r2SCAN meta-GGA gives B₂Fe₅Ni₃Y₂ (P6mm, no. 183) an elastic modulus c11 of 257 GPa, an elastic modulus c12 of 80.0 GPa, an elastic modulus c13 of 95.7 GPa, an elastic modulus c33 of 318 GPa and an elastic modulus c44 of 79.3 GPa.